First-principles data

ilmenite-type silver bismuthate was studied in r2SCAN meta-GGA, where its field gradient Vzz (O) equals -9.99 ×10²¹ V/m², its field gradient's asymmetry (O) equals 0.75, its quadrupole coupling size (O) equals 6.19 MHz and its highest NQR line (O) equals 1.71 MHz. orthorhombic Ni₃CuAl₂ (Cmmm) was studied in r2SCAN meta-GGA, where its plasma frequency equals 4.48 eV, its rms Fermi velocity equals 4.67 ×10⁵ m/s, its resistivity times mean free path equals 12.3 ×10⁻¹⁶ Ω m², its lowest plasma frequency equals 3.31 eV, its highest plasma frequency equals 5.48 eV and its resistivity times mean free path along best axis equals 8.30 ×10⁻¹⁶ Ω m².